K2ScInO4 (P-6m2), ε_biax = +2% in the (0001) plane, all other strains zero by PBEsol => electron effective mass 0.48 mₑ
SrLa5Te6 (C2/m) by r²SCAN+rVV10 => ρλ product along the least favorable axis 24.1 ×10⁻¹⁶ Ω m²
BaBe2N2 (I4/mcm) by r²SCAN+rVV10 => bulk modulus B 108 GPa
Mg2HgS3 (Fdd2), La on Hg's site by r²SCAN with HSE06 band edges => unpaired electron number in the q = +1 state 0.00, unpaired electron number in the q = 0 state 1, unpaired electron number in the q = -1 state 0.00
Pd3Al (Immm) by AM05 => DOS within ~0.4 eV of E_F 0.598 states/eV per atom
LaNi4Cu (P-6m2) by r2SCAN => theoretical VBM–CBM gap 0.00 eV [experiment: LaNi4Cu (Haucke compound, P6/mmm): band gap 0 eV (a metal, no gap)]
C13H14N2O6 (P1) by r²SCAN+rVV10 => effective hole mass along a direction 12° from the a axis 1.5 mₑ, valence-band hole effective mass at an angle of 13° to the reciprocal axis c* 7.0 mₑ, hole effective mass m_h* at 15° from [010] 30 mₑ
C6H14Cr3N2O10 (P-1) by r²SCAN+U+rVV10 => N–H nearest-neighbor distance 1.03 Å, H–C nearest-neighbor distance 1.09 Å, Cr–O nearest-neighbor distance 1.58 Å